Simulation summary

At the MACE-MPA-0+D3(BJ) (machine-learned potential) level, CdZnSi2O6 in R3 shows a cell volume V (hexagonal axes, 30 atoms) of 297.2 Å³ and a volume per atom of 9.905 Å³.

According to r2SCAN meta-GGA, tetragonal Co2Pt3Ni2 in I4mm has a cell volume V (Z = 2) of 180.1 Å³.

According to DFT (PBEsol), MgSc3N in Pm-3m has a cell volume V of 89.84 Å³ and a number of formula units Z of 1.

According to r²SCAN+U, orthorhombic KSr2PuO5 in Immm has a cell volume V (18 atoms) of 317.0 Å³.